First-principles data

According to r2SCAN+rVV10, P42/mnm GeO2(110) on Pmc21 AlInN2(010) [wurtzite (10-10)] has an interfacial work of separation of 0.677 J m⁻², a shortest interfacial contact distance of 2.20 Å and an interface dipole barrier of 0.303 eV.

According to Stillinger-Weber (force field), CdZn4SeTe4 in R3m has a softest optical mode frequency at q = 0 (negative if unstable) of 34.49 cm⁻¹.